Computed values

Crystal; Space group; Functional; Result; expt.
SrIrO₃; R3̄c; r²SCAN; "volumetric mass density 8.87 g cm⁻³; cohesive energy 5.28 eV per atom; total density of states (TDOS) at EF 0.369 per eV per atom"; -
B2 LuZn; -; r²SCAN; "volumetric mass density 9.63 g cm⁻³; cohesive energy 3.28 eV per atom; total density of states (TDOS) at EF 0.63 per eV per atom"; -
Ba₂MnCd₃As₄; P2₁/m; r²SCAN+rVV10; "volumetric mass density 6.04 g cm⁻³; energy above the lowest-energy combination of other phases 25 meV/atom; cohesive energy 3.24 eV per atom"; -
EuCO₃; R3m; r²SCAN; "volumetric mass density 5.56 g cm⁻³; energy above the lowest-energy combination of other phases 28 meV/atom; cohesive energy 6.03 eV per atom"; -
LiTiNiAl; I4̄m2; GGA-PBE; "volumetric mass density 4.42 g cm⁻³; cohesive energy 4.17 eV per atom"; -
MoAlB₄; P6/mmm; r²SCAN; "volumetric mass density 5.36 g cm⁻³; energy above the lowest-energy combination of other phases 85 meV/atom; cohesive energy 5.84 eV per atom; total density of states (TDOS) at EF 0.38 per eV per atom"; -
As2O3; Fd-3m; GGA-PBE; "volumetric mass density 3.15 g cm⁻³; energy above the lowest-energy combination of other phases 9 meV/atom; cohesive energy 4.25 eV per atom"; "As2O3 (amorphous): density = 3738 kg/m³, or 3.738 g/cm³ (298 K); As2O3 (phase not stated): cohesive energy = 4.16 eV per atom (heats of formation)"
W₃SbS₄Br; P31m; GGA-PBE; "volumetric mass density 6.53 g cm⁻³; energy above the lowest-energy combination of other phases 192 meV/atom; cohesive energy 5.07 eV per atom"; -
EuCN₂; Pnma; r²SCAN; "volumetric mass density 4.96 g cm⁻³; energy above the lowest-energy combination of other phases -142 meV/atom; cohesive energy 5.78 eV per atom"; -
GdAc₂O₄Br; P4/mmm; r²SCAN+rVV10; "volumetric mass density 7.85 g cm⁻³; energy above the lowest-energy combination of other phases 113 meV/atom; cohesive energy 6.57 eV per atom"; -
TlCu₂Te₂; I4/mmm; r²SCAN+rVV10; "volumetric mass density 7.99 g cm⁻³; energy above the lowest-energy combination of other phases -27 meV/atom; cohesive energy 3.29 eV per atom; total density of states (TDOS) at EF 0.32 per eV per atom"; -
Ta₅Ir₃C; P6₃/mcm; r²SCAN; "volumetric mass density 17.96 g cm⁻³; energy above the lowest-energy combination of other phases 46 meV/atom; cohesive energy 8.26 eV per atom; total density of states (TDOS) at EF 0.86 per eV per atom"; -
LaLuSe₃; Cmcm; r²SCAN+rVV10; "volumetric mass density 6.94 g cm⁻³; energy above the lowest-energy combination of other phases -10 meV/atom; cohesive energy 5.63 eV per atom"; -
Cs₂Tl₃Bi₃; R3m; GGA-PBE; "volumetric mass density 7.27 g cm⁻³; energy above the lowest-energy combination of other phases 59 meV/atom; cohesive energy 2.04 eV per atom; total density of states (TDOS) at EF 0.42 per eV per atom"; -
orthorhombic SrH₂; -; r²SCAN+rVV10; "volumetric mass density 3.39 g cm⁻³; energy above the lowest-energy combination of other phases -594 meV/atom; cohesive energy 2.89 eV per atom"; density = 3.27 g/cm³ (distorted PbCl2 type), cohesive energy = 2.69 eV per atom
Cs2TlAgCl6; Fm-3m; r²SCAN; "volumetric mass density 4.40 g cm⁻³; energy above the lowest-energy combination of other phases -26 meV/atom; cohesive energy 2.90 eV per atom"; -